DFT results

- NaScGe2O6 (C2/c): DFT-HSE06 volume of the unit cell 502.3 Å³, number of atoms in the cell 40, volume per atom 12.56 Å³
- Na1 P5 Y1 Zn6 (I4mm): SevenNet-0 (machine-learned potential) volume of the conventional unit cell 499.7 Å³, number of atoms in the cell 26
- Zr3Au2Ga4 (C2/m): DFT-r2SCAN cell volume 325.1 Å³, number of formula units Z 2
- Al1 Ni6 Pd1 (P4/mmm): DFT-PBEsol volume of the conventional unit cell 89.66 Å³, number of atoms in the cell 8